Calculated properties

Within r2SCAN with HSE06 band edges, molybdenum substituting for strontium (Mo_{Sr}) in cubic TiSrO3 (Pm-3m, #221) (in the growth that favours it most) (remark: further charges may be stable; The perfect crystal gains by a distortion that a defect or a carrier set off in another calculation, so it is probably unstable at 0 K, and these numbers are for the undistorted form) is found to have a ΔEf(q = +2) with the Fermi energy at the VBM of -3.51 eV.
A missing hydrogen atom (v_{H}) in Cu(C4H4N2)(SCN) (P21, #4) (site 2a at 0.38 0.57 0.39, in equilibrium with the phases into which the crystal would decompose) was studied in r2SCAN+rVV10 with HSE06 band edges, where its ΔEf(q = 0) with the Fermi energy at the VBM equals 2.18 eV and its ΔEf(q = -1) with the Fermi energy at the VBM equals 3.82 eV.
Arsenic substituting for phosphorus (As_{P}) in CaSrP2 (P-62m, #189) (site 2e at 0 0 0.19, in the growth that favours it most) was studied in r2SCAN+rVV10 with HSE06 band edges, where its ΔEf(q = 0) with the Fermi energy at the VBM equals 0.14 eV, its ΔEf(q = -1) with the Fermi energy at the VBM equals 1.11 eV and its ΔEf(q = -2) with the Fermi energy at the VBM equals 2.27 eV.
Antisite strontium on the magnesium sublattice (Sr_{Mg}) in MgSr2Sb2 (Cmc21, #36) (in the growth that favours it most) was studied in r2SCAN+rVV10 with HSE06 band edges, where its ΔEf(q = 0) with the Fermi energy at the VBM equals 0.84 eV.
Within r2SCAN with HSE06 band edges, chromium substituting for copper (Cr_{Cu}) in HgCu2SiTeS3 (Cm, #8) (in the growth that favours it most) is found to have a ΔEf(q = +2) with the Fermi energy at the VBM of 0.66 eV, a ΔEf(q = +1) with the Fermi energy at the VBM of 0.37 eV, a ΔEf(q = 0) with the Fermi energy at the VBM of 1.32 eV and a ΔEf(q = -1) with the Fermi energy at the VBM of 2.39 eV.
Within r2SCAN+rVV10 with HSE06 band edges, a missing oxygen atom (v_{O}) in laurionite-type BaOHI (in the growth that favours it most) is found to have a ΔEf(q = +2) with the Fermi energy at the VBM of -1.40 eV, a ΔEf(q = 0) with the Fermi energy at the VBM of 1.46 eV and a ΔEf(q = -1) with the Fermi energy at the VBM of 7.09 eV.
Within r2SCAN with HSE06 band edges, a native germanium interstitial (Ge_{i}) in chalcopyrite ZnGeP2 (I-42d, #122) (in the growth that favours it most) is found to have a ΔEf(q = +2) with the Fermi energy at the VBM of 2.58 eV, a ΔEf(q = +1) with the Fermi energy at the VBM of 3.66 eV, a ΔEf(q = 0) with the Fermi energy at the VBM of 4.23 eV, a ΔEf(q = -1) with the Fermi energy at the VBM of 5.83 eV and a ΔEf(q = -2) with the Fermi energy at the VBM of 7.45 eV.
A missing lithium atom (v_{Li}) in BaLiAs (P-6m2, #187) (in the growth that favours it most) was studied in r2SCAN+rVV10 with HSE06 band edges (remark: further charges may be stable), where its ΔEf(q = +3) with the Fermi energy at the VBM equals 0.94 eV, its ΔEf(q = +2) with the Fermi energy at the VBM equals 1.17 eV, its ΔEf(q = +1) with the Fermi energy at the VBM equals 1.90 eV and its ΔEf(q = -1) with the Fermi energy at the VBM equals 1.25 eV.